* monoclinic calcium aluminum gallium oxide (Ca2AlGaO5) (space group No. 8): r²SCAN maximum zone-centre phonon frequency ω_max of the modelled cell 804.0 1/cm, formation energy referenced to the Fmmm phases of Ca2Al2O5 and Ca2Ga2O5 0.954 meV atom⁻¹
* SrCa2PbTe2Se2 (space group P2/m): r²SCAN maximum zone-centre phonon frequency ω_max of the modelled cell 222.8 1/cm, formation energy referenced to the P2/m phases of SrCa2PbTe4 and SrCa2PbSe4 53.17 meV atom⁻¹
* triclinic NbTaAsP3 (space group No. 1): r²SCAN maximum zone-centre phonon frequency ω_max of the modelled cell 392.2 1/cm, formation energy referenced to the Cm phases of TaNbAs4 and TaNbP4 8.152 meV atom⁻¹
* monoclinic silver indium gallium sulfide (Ag3In2GaS6) (space group No. 12): r²SCAN maximum zone-centre phonon frequency ω_max of the modelled cell 384.1 1/cm, formation energy referenced to the R-3m phases of AgGaS2 and AgInS2 7.295 meV atom⁻¹
* monoclinic ZnAg2SiS2TeSe (space group No. 8): rev-vdW-DF2 maximum zone-centre phonon frequency ω_max of the modelled cell 436.4 1/cm